DFT results

compound & space group & functional & result \\
\hline
CsMgI3 (cesium magnesium iodide) & P63/mmc & SevenNet-l3i5 (machine-learned potential) & cell volume V 441.1 Å³; number of formula units Z 2 \\
Sc2O3 (scandium oxide) & R-3c & r2SCAN & unit cell volume (hexagonal axes, Z = 6) 350.3 Å³ \\
NbW & Fd-3m & HSE06 & cell volume 265.4 Å³; number of atoms in the cell 16; volume per atom 16.59 Å³ \\
Cs2Ni3S4 & Fmmm & r2SCAN & conventional cell volume 883.4 Å³; number of atoms in the cell 36 \\